First-principles data

formula	symmetry	theory	result
La5Ge3S	No. 193	r2SCAN	maximum ρλ over the transport axes 66.8 ×10⁻¹⁶ Ω m²; charge-current spin polarization P_j 75 %
Al6ZnAu2	No. 71	r2SCAN	maximum ρλ over the transport axes 16.3 ×10⁻¹⁶ Ω m²
Co2Y5Te2	No. 63	r2SCAN+rVV10	maximum ρλ over the transport axes 53.1 ×10⁻¹⁶ Ω m²; charge-current spin polarization P_j -9 %
CoCa2Ge2	No. 12	r2SCAN	maximum ρλ over the transport axes 99.2 ×10⁻¹⁶ Ω m²
AuCu5Pd12	No. 12	r2SCAN	maximum ρλ over the transport axes 12.7 ×10⁻¹⁶ Ω m²
GaMgBa3	No. 63	r2SCAN+rVV10	maximum ρλ over the transport axes 158 ×10⁻¹⁶ Ω m²
CdAu3	No. 139	r2SCAN	maximum ρλ over the transport axes 15.5 ×10⁻¹⁶ Ω m²
Sn4Pt	No. 125	r2SCAN	maximum ρλ over the transport axes 15.8 ×10⁻¹⁶ Ω m²
ScNi2Pt	P4/mmm	r2SCAN	maximum ρλ over the transport axes 15.1 ×10⁻¹⁶ Ω m²; charge-current spin polarization P_j -12 %
AuPt3Sc4	No. 166	r2SCAN	maximum ρλ over the transport axes 11.7 ×10⁻¹⁶ Ω m²
InAu5Ca4	No. 123	r2SCAN	maximum ρλ over the transport axes 15.6 ×10⁻¹⁶ Ω m²
TcPt3	I4/mmm	r2SCAN	maximum ρλ over the transport axes 23.5 ×10⁻¹⁶ Ω m²
Zn4AgRhLa2	No. 38	r2SCAN	maximum ρλ over the transport axes 22.4 ×10⁻¹⁶ Ω m²
Zr2HfSb3	No. 63	r2SCAN	maximum ρλ over the transport axes 34.7 ×10⁻¹⁶ Ω m²; charge-current spin polarization P_j -1 %
Ga2Mn3TiC2	No. 156	r2SCAN	maximum ρλ over the transport axes 53.3 ×10⁻¹⁶ Ω m²; charge-current spin polarization P_j -13 %
Ga2Pd2Mg	No. 15	r2SCAN	maximum ρλ over the transport axes 21.5 ×10⁻¹⁶ Ω m²